{"formula": "monoclinic Cr2SiBi", "sg": "C2/m", "xc": "r2SCAN+rVV10", "density [g/cm^3]": 7.95, "energy relative to the most stable decomposition products [meV per atom]": 107, "cohesive energy per atom [eV/atom]": 3.77, "DOS at E_F [per eV per atom]": 0.49}
{"formula": "AuCu3-type YIn3", "sg": "Pm-3m", "xc": "r²SCAN", "density [g/cm^3]": 7.33, "energy relative to the most stable decomposition products [meV per atom]": -96, "cohesive energy per atom [eV/atom]": 3.36, "DOS at E_F [per eV per atom]": 0.49}
{"formula": "cubic LiCu3ZrSe4", "sg": "P-43m", "xc": "HSE", "density [g/cm^3]": 5.008, "average nearest-neighbor distance ⟨d_NN⟩ [Å]": 2.520, "a [Å]": 5.853, "Cu–neighbour distance averaged over the 4 closest atoms [Å]": 2.526}
{"formula": "tetragonal RbNaZn2P2", "sg": "P4mm", "xc": "r²SCAN", "density [g/cm^3]": 3.653, "average nearest-neighbor distance ⟨d_NN⟩ [Å]": 2.707, "a [Å]": 4.097, "lattice parameter c [Å]": 8.156, "mean bond length between the Zn site and its 4 nearest neighbours [Å]": 2.499}
{"formula": "monoclinic In2Ga4Sn3", "sg": "C2/m", "xc": "r²SCAN", "density [g/cm^3]": 6.73}
{"formula": "amorphous Ge31As28Se41", "xc": "r2SCAN+rVV10", "remark": "a learned potential made the glass", "density [g/cm^3]": 4.572, "Young's modulus E [GPa]": 25.354, "average number of nearest neighbors per atom": 2.893, "mean bond distance [Å]": 2.441, "ΔE_form [eV/atom]": -0.073}
{"formula": "ZrTi2GeO8", "sg": "I-4", "xc": "HSE", "density [g/cm^3]": 5.394, "average nearest-neighbor distance ⟨d_NN⟩ [Å]": 1.852, "a [Å]": 4.832, "avg. 1NN shell distance (Ti site) [Å]": 2.016}
{"formula": "glassy SiMgOx (Si:Mg = 65:35)", "xc": "a learned potential", "density [g/cm^3]": 2.453, "number density of atoms [atoms/nm³]": 73.641, "mean cationic coordination number": 4.219}
{"formula": "orthorhombic LuScSbTe", "sg": "Pmma", "xc": "r²SCAN", "density [g/cm^3]": 7.17, "energy relative to the most stable decomposition products [meV per atom]": 14, "cohesive energy per atom [eV/atom]": 4.57, "DOS at E_F [per eV per atom]": 0.44}
{"formula": "triclinic BiSc3Ge6Te12", "sg": "P-1", "xc": "r²SCAN", "density [g/cm^3]": 5.80, "energy relative to the most stable decomposition products [meV per atom]": 63, "cohesive energy per atom [eV/atom]": 3.45}
{"formula": "Mo2Fe21B6", "sg": "Fm-3m", "xc": "r²SCAN", "density [g/cm^3]": 7.84}
{"formula": "monoclinic Sr2FeHfO6", "sg": "C2/m", "xc": "r2SCAN+U", "density [g/cm^3]": 6.67}